Formula & Space group & Theory & Average formation energy E$_f$ for a vacancy set [eV] \\
\hline
Zr$_{10}$Sn$_5$Bi$_3$ & #189 & r2SCAN+rVV10 & 1.21 \\
Ir3Zn5 & Cmmm & r2SCAN meta-GGA & 0.94 \\
LaYGe2 & Pmn21 & DFT (PBEsol) & 1.91 \\
Fe3PtSb8 & P2/m & r2SCAN meta-GGA & 1.95 \\